Computed values

Crystal & Symmetry & System & Functional & Sommerfeld coefficient γ [mJ/(mol K²)] \\
\hline
NiZr$_{4}$P & P4/mcc & - & PBEsol+DMFT & 12.738 \\
Ni$_{2}$GeS$_{4}$ & Fd-3m & +3% biaxial strain in the (001) plane & PBEsol+DMFT & 23.303 \\
Y6CoBiSb & P-6, No. 174 & under biaxial strain of +1% in the (10-10) plane & PBEsol+DMFT & 36.000 \\
Ni$_{3}$Mo & Pm-3n & - & PBEsol+DMFT & 3.336 \\
CoZn$_{3}$N & P4/mmm & -2% uniaxial strain along [001] & PBEsol+DMFT & 9.485 \\
TaRuCoAl & Pmmm & - & PBEsol+DMFT & 14.076 \\
CuAl2-type NiTa$_{2}$ & - & +1.5% biaxial strain in the (001) plane & PBEsol+DMFT & 7.680 \\
AuNiPt$_{4}$ & P4/mmm & (110) surface plane, 7.8 Å film & PBEsol+DMFT & 36.546 \\
VZr$_{6}$Sb$_{2}$ & P-62m & - & PBEsol+DMFT & 16.335 \\
AlCo$_{2}$Ru & - & slab model of the (110) surface, about 8 Å thick, with Pt for the outermost Al & PBEsol+DMFT & 48.04 \\
Ni5Sn & C2/m & - & PBEsol+DMFT & 23.532 \\
PdRu$_{2}$Hf$_{3}$ & - & slab model of the (101) surface, about 12 Å thick ({310} on the underlying cubic axes), with Os for the outermost Ru & PBEsol+DMFT & 9.954 \\